DFT results

[DFT (PBE)] Bi3AlO6 (Cm): cell volume V = 301.0 Å³, number of atoms in the cell = 20, volume per atom = 15.05 Å³
[DFT (r2SCAN)] HfGe2SiO8 (Pmmn): unit cell volume (Z = 2) = 234.0 Å³
[r2SCAN+SOC] ScAgSn (P6_3mc): volume of the unit cell = 128.9 Å³, number of atoms in the cell = 6, volume per atom = 21.48 Å³
[DFT (r2SCAN)] BaSr2NiO4 (C2/c): volume of the conventional unit cell (Z = 4) = 526.7 Å³, volume per atom = 16.46 Å³